Calculated properties

Compound  Space group  Method  Critical temperature T_c (Coulomb pseudopotential μ* = 0.10) [K]  Critical temperature T_c (Coulomb pseudopotential μ* = 0.16) [K]
LaRh  Cmcm  r²SCAN  0.00  0.00